- Ca2Ru2CAs2 in C2/m: r2SCAN meta-GGA absorption cross section per particle volume (C<sub>abs</sub>/V) for a small sphere immersed in water, 400 to 700 nm 16 μm²/μm³, absorption cross section per particle volume (C<sub>abs</sub>/V) for a small sphere immersed in water, 700 to 1350 nm 7.5 μm²/μm³
- ordered Sr<sub>0.5</sub>Ca<sub>0.5</sub>YS<sub>2</sub> in P2/m: r2SCAN meta-GGA absorption cross section per particle volume (C<sub>abs</sub>/V) for a small sphere immersed in water, 400 to 700 nm 19 μm²/μm³, absorption cross section per particle volume (C<sub>abs</sub>/V) for a small sphere immersed in water, 700 to 1350 nm 33 μm²/μm³
- Ga<sub>3</sub>La<sub>2</sub>Rh<sub>2</sub> in C2/m: r2SCAN meta-GGA absorption cross section per particle volume (C<sub>abs</sub>/V) for a small sphere immersed in water, 400 to 700 nm 16 μm²/μm³, absorption cross section per particle volume (C<sub>abs</sub>/V) for a small sphere immersed in water, 700 to 1350 nm 5.8 μm²/μm³
- CaLi<sub>3</sub>Zn<sub>8</sub> in P3m1: r2SCAN meta-GGA absorption cross section per particle volume (C<sub>abs</sub>/V) for a small sphere immersed in water, 400 to 700 nm 14 μm²/μm³, absorption cross section per particle volume (C<sub>abs</sub>/V) for a small sphere immersed in water, 700 to 1350 nm 3.4 μm²/μm³
- Fe3Pt in R-3m: r2SCAN meta-GGA absorption cross section per particle volume (C<sub>abs</sub>/V) for a small sphere immersed in water, 400 to 700 nm 16 μm²/μm³, absorption cross section per particle volume (C<sub>abs</sub>/V) for a small sphere immersed in water, 700 to 1350 nm 5.1 μm²/μm³
- As<sub>2</sub>LaPd<sub>7</sub> in I4/mmm: r2SCAN meta-GGA absorption cross section per particle volume (C<sub>abs</sub>/V) for a small sphere immersed in water, 400 to 700 nm 14 μm²/μm³, absorption cross section per particle volume (C<sub>abs</sub>/V) for a small sphere immersed in water, 700 to 1350 nm 7.3 μm²/μm³
- La<sub>2</sub>LiP<sub>3</sub>Rh<sub>4</sub> in P-4m2: r2SCAN meta-GGA absorption cross section per particle volume (C<sub>abs</sub>/V) for a small sphere immersed in water, 400 to 700 nm 13 μm²/μm³, absorption cross section per particle volume (C<sub>abs</sub>/V) for a small sphere immersed in water, 700 to 1350 nm 5.1 μm²/μm³
- NiAs-type STi: r2SCAN meta-GGA absorption cross section per particle volume (C<sub>abs</sub>/V) for a small sphere immersed in water, 400 to 700 nm 20 μm²/μm³, absorption cross section per particle volume (C<sub>abs</sub>/V) for a small sphere immersed in water, 700 to 1350 nm 5.4 μm²/μm³